Computed values

Calculations on RhAg<sub>3</sub>Cu<sub>4</sub> (P2/m) (+0.8% biaxial strain parallel to (001)) with DFT (r2SCAN) yield a longest Ag bond length in the first coordination shell of 2.820 Å and an ε<sub>⊥</sub> (normal to the (001) plane) of -0.666 %.